Calculated properties

| compound | space group | theory | result |
|---|---|---|---|
| lanthanum palladium gold germanide LaPdAuGe$_{2}$ | I$\bar{4}$m2, tetragonal | r2SCAN | volume of the conventional unit cell (Z = 2) 201.4 Å³ |
| Na-Mg compound NaMg$_{5}$ | P6/mmm, hexagonal | LDA+U | volume of the conventional unit cell 153.3 Å³; number of formula units Z 1 |
| lanthanum nickel silicide La$_{3}$Ni$_{3}$Si$_{2}$ | Pnma, orthorhombic | r2SCAN | volume of the conventional unit cell (Z = 4) 649.3 Å³; volume per atom 20.29 Å³ |
| Sn3Ge5 | R3 | PBE | volume of the conventional unit cell (hexagonal axes) 608.5 Å³; number of atoms in the cell 24 |
| K-Na-Bi compound K$_{3}$Na$_{3}$Bi$_{2}$ | P4/nmm, tetragonal | r²SCAN+rVV10 | volume of the conventional unit cell 510.1 Å³; number of formula units Z 2; volume per atom 31.88 Å³ |
| TaSi3C4 | P3m1 | SevenNet-0 (machine-learned potential) | volume of the conventional unit cell (Z = 1) 90.45 Å³ |
| strontium calcium manganese nitride SrCa$_{2}$Mn$_{6}$N$_{6}$ | R$\bar{3}$, rhombohedral | r²SCAN+rVV10 | volume of the conventional unit cell (hexagonal axes) 581.0 Å³; number of atoms in the cell 45; volume per atom 12.91 Å³ |
| Y$_{2}$SbSe | Pmmn, orthorhombic | r²SCAN+rVV10 | volume of the conventional unit cell (8 atoms) 212.9 Å³ |
| Ti-W-Al compound Ti$_{3}$WAl$_{4}$ | C2/m, monoclinic | r²SCAN+SOC | volume of the conventional unit cell (16 atoms) 251.0 Å³ |
| Y-Pt-In compound Y$_{2}$Pt$_{2}$In | P4/mbm, tetragonal | optB88-vdW | volume of the conventional unit cell (Z = 2) 221.8 Å³; volume per atom 22.18 Å³ |
| TiNi2Si6 | P-3m1 | r2SCAN | volume of the conventional unit cell 126.6 Å³; number of formula units Z 1 |
| Mo$_{3}$ZrC$_{2}$N$_{2}$ | P$\bar{3}$m1, trigonal | PET-OMAD-S (machine-learned potential) | volume of the conventional unit cell (8 atoms) 85.37 Å³ |
| sodium lithium niobium oxide NaLiNb$_{2}$O$_{6}$ | R3, rhombohedral | PBE | volume of the conventional unit cell (hexagonal axes, 30 atoms) 352.8 Å³ |
| Zr$_{4}$CN$_{3}$ | Cmmm, orthorhombic | PET-MAD-S 1.6 (machine-learned potential) | volume of the conventional unit cell 197.9 Å³; number of formula units Z 2; volume per atom 12.37 Å³ |
| BaAu2SiTe3Se | Cm | PBEsol | volume of the conventional unit cell 457.8 Å³; number of atoms in the cell 16 |
| VOBr$_{2}$ | C2, monoclinic | r²SCAN+rVV10 | volume of the conventional unit cell (16 atoms) 338.4 Å³ |